Calculated properties

monoclinic K₂NpSnS₄ in No. 10 was studied in r²SCAN+rVV10, where its total moment μ_tot equals 0.00 μB per formula unit. Within r²SCAN+rVV10, trigonal potassium tetratungstate (K₂W₄O₁₃) in No. 147 is found to have a magnetic moment per formula unit of 0.00 μB. Within DFT (PBE), orthorhombic PdFeCoNi in No. 47 (remark: another spin order may be lower) is found to have a total magnetic moment of 5.49 μB per formula unit. rhombohedral Hf₂TaRe₃ in No. 166 was studied in r2SCAN meta-GGA, where its magnetic moment equals 0.00 μB per formula unit. Within DFT-LDA, RbTiSSe in Pmm2 (remark: another spin order may be lower) is found to have a total magnetic moment per formula unit of 0.89 μB. Within HSE06+D3, rhombohedral BaMg₂Bi₂ in No. 166 is found to have a net magnetic moment of 0.00 μB/formula unit. orthorhombic Y₄TeS₂ in No. 63 was studied in r2SCAN meta-GGA, where its magnetic moment equals 0.00 μB/formula unit. Within DFT (PBEsol), monoclinic TiVGeSi₃ in No. 5 is found to have a net magnetic moment of 0.00 μB/formula unit. rhombohedral Pr₂Ni₃Rh in No. 166 was studied in r2SCAN meta-GGA (remark: 4f moments left out), where its total magnetic moment equals 0.00 μB/formula unit. Within r²SCAN+D4, trigonal PoTe₂ in No. 164 is found to have a magnetic moment of 0.00 μB/formula unit. VRh in P4/mmm was studied in r2SCAN meta-GGA, where its total magnetic moment equals 0.00 μB per formula unit. monoclinic Sm₃Ru₂Ge₄ in No. 12 was studied in r2SCAN meta-GGA (remark: 4f moments left out), where its net magnetic moment equals 0.00 μB per formula unit. Within r2SCAN meta-GGA, K2CuZnF6 in P4/mmm is found to have a magnetic moment of 0.00 μB per formula unit. Sr2CuO2Cl in R-3m was studied in r2SCAN meta-GGA, where its total magnetic moment equals 0.00 μB/formula unit. spinel CdCr2Se4 in Fd-3m was studied in rev-vdW-DF2, where its net magnetic moment equals 6.00 μB per formula unit. hexagonal WVS₄ in No. 187 was studied in LDA (VWN), where its total spin moment equals 0.26 μB/formula unit.